Simulation summary

[r2SCAN with HSE06 band edges] beta-Si3N4, substitutional carbon on the silicon site: emission FWHM at 300 K for hole capture in charge state -1 = 0.78 eV
[r2SCAN with HSE06 band edges] ordered Cd0.5Zn0.5S [#115], zinc-site vacancy (remark: further charges may be stable): spectral width of the emission at T = 300 K (e⁻ capture, initial q = -1) = 0.38 eV